Computed values

[r²SCAN] Ir5Sn7 (I4mm): total magnetic moment = 0.00 μB per formula unit
[r²SCAN] PbAcNi2O6 (Fm-3m): total magnetic moment = 1.92 μB per formula unit
[r²SCAN] NbV14W (Cmmm): total magnetic moment = 0.00 μB per formula unit
[r²SCAN] K12MoO6 (R-3): total magnetic moment = 0.00 μB per formula unit
[WC] Co2Ag3Al3 (P4/mmm) (remark: another spin order may be lower): total magnetic moment = 0.89 μB per formula unit
[vdW-DF2] Cs2MoBr5 (P4/mmm) (remark: not the ground state): total magnetic moment = 3.00 μB per formula unit
[optB88-vdW] NiC2N2SeS (Cm) (remark: another spin order may be lower): total magnetic moment = 2.00 μB per formula unit
[r2SCAN+rVV10] UMnCN (Pnma): total magnetic moment = 0.00 μB per formula unit
[r2SCAN+rVV10] Rb2CuCl4 (Cmce): total magnetic moment = 1.00 μB per formula unit
[r²SCAN] PtAu2Al6 (I4/mmm): total magnetic moment = 0.00 μB per formula unit
[r²SCAN] ScTiCN (R3m): total magnetic moment = 0.00 μB per formula unit
[GGA-PBE] CsPt3 (P63/mmc): total magnetic moment = 0.00 μB per formula unit